Calculated properties

Formula  Space group  Case  Theory  Mean-field Néel temperature by the fit to orders [K]  Curie-Weiss temperature by the fit to orders [K]  Magnon bandwidth by the fit to orders [meV]  Magnon speed by the fit to orders [km/s]
RuXeF7  P21/c, No. 14  transition: Néel  r2SCAN+rVV10 fit to orders  6.0  -7  1  0.70